DFT results

Calculations on Ag2HgSiS4 [I-42m] with Meep, on r2SCAN+rVV10 with the gap of HSE06 yield a wire-grid extinction ratio at 248 nm of 29.2 dB and a wire-grid transmittance at 248 nm of 45 %.
With Meep, on r2SCAN, we obtain for Tl2Ti2O7 (thallium titanium oxide) [Fd-3m] a wire-grid extinction ratio at 248 nm of 22.4 dB and a wire-grid transmittance at 248 nm of 45 %.
Calculations on Fe3Cr3W8N16 [P-3m1] (gap: HSE06, wavelength: 248, period: 100, width: 30, height: 150) with Meep, on r2SCAN yield a wire-grid extinction ratio at 248 nm of 41.1 dB and a wire-grid transmittance at 248 nm of 41 %.